Simulation summary

With optB88-vdW, we obtain for TaNbC2 (Pmm2) a conventional cell volume (8 atoms) of 93.55 Å³.

With MACE-MPA-0 (machine-learned potential), we obtain for LiAg2 (Fd-3m) a conventional cell volume (24 atoms) of 487.3 Å³.

Calculations on VS (P1) with DFT-r2SCAN yield a conventional cell volume (Z = 3) of 97.02 Å³ and a volume per atom of 16.17 Å³.

With DFT-HSE06, we obtain for Ba4ZnCd (P2/m) a conventional cell volume of 279.0 Å³ and a number of atoms in the cell of 6.

With DFT-r2SCAN, we obtain for Ta3MnCo8 (P-4m2) a conventional cell volume (12 atoms) of 150.6 Å³ and a volume per atom of 12.55 Å³.

With r2SCAN+rVV10, we obtain for CoFe (P-6m2) (remark: doubtful: a missing or small moment may come from starting with too little spin, or none) a conventional cell volume (2 atoms) of 19.68 Å³.

With r2SCAN+U+rVV10, we obtain for potassium hexachloromolybdate(IV) (I4/m) a conventional cell volume (Z = 2) of 466.9 Å³.

Calculations on Cs2WBr6 (Fm-3m) with DFT-PBEsol yield a conventional cell volume (36 atoms) of 1175 Å³ and a volume per atom of 32.63 Å³.

Calculations on SrMgAgN (F-43m) with DFT-PBEsol yield a conventional cell volume of 296.9 Å³ and a number of atoms in the cell of 16.

Calculations on CSi7 (P-4m2) with DFT-PBE yield a conventional cell volume (8 atoms) of 140.8 Å³ and a volume per atom of 17.60 Å³.

With DFT-r2SCAN, we obtain for ThGeTe (I4/mmm) a conventional cell volume of 329.5 Å³ and a number of formula units Z of 4.

With DFT-r2SCAN, we obtain for K2TlH3S3 (R3) a conventional cell volume (hexagonal axes, 27 atoms) of 624.2 Å³ and a volume per atom of 23.12 Å³.

With r2SCAN+rVV10, we obtain for Cs2TeBr2F4 (I4/mmm) a conventional cell volume (Z = 2) of 547.9 Å³ and a volume per atom of 30.44 Å³.

With DFT-HSE06, we obtain for HgCd2ZnSb4 (Pc) a conventional cell volume of 451.2 Å³ and a number of formula units Z of 2.

With r2SCAN+SOC, we obtain for V7Zn (I4/mmm) a conventional cell volume (16 atoms) of 213.3 Å³.

With DFT-PBEsol, we obtain for NbZrN2 (P-6m2) a conventional cell volume of 44.20 Å³, a number of formula units Z of 1 and a volume per atom of 11.05 Å³.